| Crystal | Symmetry | Method | Result |
|---|---|---|---|
| Sn2SiO4 | Fd-3m | PET-OMat-S (machine-learned potential) | unit-cell volume 798.5 Å³; number of formula units Z 8; volume per atom 14.26 Å³ |
| Ga2In5As2Sb5 | R3m | PBEsol | unit-cell volume (hexagonal axes) 1304 Å³; number of formula units Z 3; volume per atom 31.06 Å³ |
| WAg intermetallic | P4/nmm, No. 129 | MS1 | unit-cell volume (8 atoms) 132.2 Å³ |
| Y3Rh2Au | P4/mmm | HSEsol | unit-cell volume (Z = 1) 122.1 Å³ |